First-principles data

Task: estimate the PET-OMAD-S (machine-learned potential) result for KGaO$_2$ (I$\bar{4}$2d, no. 122).
Answer: cell volume V 240.5 Å³ and number of formula units Z 4

Q: What does PBE give for ZrMnP (Pnma, no. 62)?
A: The cell volume V (12 atoms) is 175.7 Å³.

Q: What does PBEsol give for MgZn$_3$S$_2$Te$_2$ (Amm2, no. 38)?
A: The cell volume V (16 atoms) is 388.2 Å³ and the volume per atom is 24.26 Å³.

Task: estimate the PBEsol result for LaPdSn (P$\bar{6}$2m, no. 189).
Answer: cell volume V (Z = 3) 208.6 Å³

Task: estimate the HSEsol result for KAg2PS4 (I-42m).
Answer: cell volume V (16 atoms) 353.1 Å³

Task: estimate the r2SCAN result for Sr$_2$PbMoO$_6$ (C2/m, no. 12).
Answer: cell volume V 300.0 Å³ and number of atoms in the cell 20

Q: What does r2SCAN give for NaRhSi (Pnma)?
A: The cell volume V (Z = 4) is 195.2 Å³.

Q: What does r²SCAN+U+rVV10 give for K3AgCo2Br8 (P-3m1)?
A: The cell volume V (14 atoms) is 448.8 Å³.

Task: estimate the PBEsol result for Ni$_2$TlSe$_2$ (I4/mmm, no. 139).
Answer: cell volume V (Z = 2) 190.6 Å³

Q: What does r2SCAN give for Ga3AlPAs3 (Pmm2)?
A: The cell volume V is 177.2 Å³ and the number of atoms in the cell is 8.

Task: estimate the PBEsol result for Ti$_3$NbCoAl$_5$ (P4mm, no. 99).
Answer: cell volume V 149.7 Å³ and number of atoms in the cell 10

Task: estimate the rSCAN result for Bi$_2$S$_3$ (R$\bar{3}$c, no. 167).
Answer: cell volume V (hexagonal axes) 831.3 Å³ and number of atoms in the cell 30

Q: What does r2SCAN give for PmUSn$_3$ (P$\bar{1}$, no. 2)?
A: The cell volume V (10 atoms) is 273.1 Å³ and the volume per atom is 27.31 Å³.

Q: What does r2SCAN give for CaMn$_3$CoB (P6/mmm, no. 191)?
A: The cell volume V (Z = 2) is 175.2 Å³ and the volume per atom is 14.60 Å³.

Q: What does PBEsol give for LaZn$_2$AlGe (Imm2, no. 44)?
A: The cell volume V is 190.5 Å³ and the number of atoms in the cell is 10.

Q: What does SevenNet-0 (machine-learned potential) give for MgTaO$_3$ (Cmcm, no. 63)?
A: The cell volume V (20 atoms) is 311.7 Å³ and the volume per atom is 15.59 Å³.

Q: What does HSE06 give for TaCo$_2$B$_2$ (Fmmm, no. 69)?
A: The cell volume V is 187.8 Å³, the number of formula units Z is 4 and the volume per atom is 9.391 Å³.

Q: What does PET-MAD-S 1.6 (machine-learned potential) give for Te (Pm$\bar{3}$m, no. 221)?
A: The cell volume V is 32.45 Å³ and the number of atoms in the cell is 1.

Q: What does r2SCAN give for Sc$_2$GeSe (R$\bar{3}$m, no. 166)?
A: The cell volume V (hexagonal axes) is 250.8 Å³, the number of formula units Z is 3 and the volume per atom is 20.90 Å³.

Task: estimate the HSE06+D3 result for CS$_2$ (R$\bar{3}$c, no. 167).
Answer: cell volume V (hexagonal axes) 2181 Å³ and number of formula units Z 24

Q: What does HSE12 give for WSe$_3$ (Pm$\bar{3}$m, no. 221)?
A: The cell volume V is 115.9 Å³, the number of atoms in the cell is 4 and the volume per atom is 28.98 Å³.

Task: estimate the PW91 result for B1 NaF.
Answer: cell volume V 103.2 Å³ and number of atoms in the cell 8

Q: What does r2SCAN give for AlIn2GaO6 (R3)?
A: The cell volume V (hexagonal axes) is 324.9 Å³ and the number of atoms in the cell is 30.

Q: What does r2SCAN give for Sc$_2$Sb (P4/nmm, no. 129)?
A: The cell volume V (Z = 2) is 139.0 Å³ and the volume per atom is 23.16 Å³.

Task: estimate the r²SCAN+rVV10 result for LaMoO6Y (Aea2).
Answer: cell volume V 494.6 Å³ and number of atoms in the cell 36

Task: estimate the r2SCAN result for LiAl3 (P63/mmc).
Answer: cell volume V 128.1 Å³ and number of atoms in the cell 8

Task: estimate the PBEsol result for Ge$_3$C (P$\bar{6}$m2, no. 187).
Answer: cell volume V 138.9 Å³, number of atoms in the cell 8 and volume per atom 17.37 Å³

Q: What does HSE06 give for MnFePd$_2$ (I4/mmm, no. 139) (remark: not the ground state)?
A: The cell volume V (8 atoms) is 118.9 Å³.

Q: What does MACE-MPA-0 (machine-learned potential) give for MoCoNi2 (Cmcm)?
A: The cell volume V (Z = 4) is 188.8 Å³ and the volume per atom is 11.80 Å³.

Q: What does PBEsol give for Co$_2$GaGe (Fm$\bar{3}$m, no. 225)?
A: The cell volume V is 186.8 Å³ and the number of atoms in the cell is 16.

Task: estimate the PBEsol result for LiC (Immm, no. 71).
Answer: cell volume V (Z = 4) 91.16 Å³ and volume per atom 11.39 Å³

Task: estimate the r2SCAN result for Lu2Pd2Ge (Immm).
Answer: cell volume V (10 atoms) 195.0 Å³ and volume per atom 19.50 Å³